Calculated properties

Calculations on Zr2AsN (P4/mmm) with DFT (PBEsol) yield a unit cell volume (4 atoms) of 64.22 Å³.
With DFT (PBEsol), we obtain for Ni3AgSn3 (#8) a cell volume V of 235.6 Å³ and a number of atoms in the cell of 14.
Calculations on Sn2SSe (#123) with DFT-LDA yield a unit cell volume of 97.86 Å³ and a number of formula units Z of 1.
Calculations on InBi2 (#191) with optB88-vdW yield a unit cell volume of 100.2 Å³ and a number of atoms in the cell of 3.
Calculations on Ti8VB18 (#191) with DFT (PBEsol) yield a unit cell volume of 223.8 Å³ and a number of formula units Z of 1.
Calculations on TlBO2 (thallium metaborate) (#148) with r2SCAN meta-GGA yield a cell volume V (hexagonal axes) of 1225 Å³ and a number of formula units Z of 18.
Calculations on Ca2RuGaN (P4/mmm) with r2SCAN meta-GGA yield a cell volume V of 93.25 Å³, a number of atoms in the cell of 5 and a volume per atom of 18.65 Å³.
With GFN1-xTB (tight binding), we obtain for Ga5ScN6 (R3) a unit cell volume (hexagonal axes) of 441.8 Å³ and a number of atoms in the cell of 36.
Calculations on C3Cl3N3 (#15) with r2SCAN+D4 yield a unit cell volume (Z = 4) of 615.0 Å³.
Calculations on Pa2Sc6C7 (#12) with r2SCAN meta-GGA yield a conventional cell volume (30 atoms) of 454.8 Å³ and a volume per atom of 15.16 Å³.
Calculations on ordered Hg0.5Zn0.5Se0.5Te0.5 (#160) with DFT (PBE) yield a volume of the conventional unit cell (hexagonal axes) of 360.8 Å³ and a number of atoms in the cell of 12.
With r2SCAN+U+rVV10, we obtain for Cs3Mn2Cl9 (P1) a unit-cell volume (14 atoms) of 398.6 Å³.
With r2SCAN+rVV10, we obtain for BaSb2 (#11) a unit cell volume of 635.0 Å³ and a number of formula units Z of 6.
With r2SCAN+D3(BJ), we obtain for Mo2VS3Se3 (Cm) a unit-cell volume (Z = 2) of 339.6 Å³.
With r2SCAN meta-GGA, we obtain for Rb4Pd (#164) a unit cell volume of 678.4 Å³ and a number of formula units Z of 2.
Calculations on CuSnTeO6 (#15) with r2SCAN+U yield a unit cell volume of 424.1 Å³ and a number of formula units Z of 4.